Computed values

Compound	Case	Theory	Result
HfO2: monoclinic HfO2 with 2 Al and 2 H added, and 2 Hf and 1 O removed, in charge state +2, structure ff20cb	-	PBEsol	energy from the start -0.95 eV
ordered Sn0.5Ge0.5Se1.25S0.75	atomically thin sheet	PET-OMat-S (machine-learned potential)	formation energy -0.24 eV per atom